Computed values

According to r²SCAN, Mn$_{3}$Cu$_{3}$GaGe in Amm2 has a magnetic moment of 0.00 μB per formula unit. At the WC level, LiRuC2O6 in R-3 (remark: another spin order may be lower) shows a total magnetic moment of 1.0 μB per formula unit.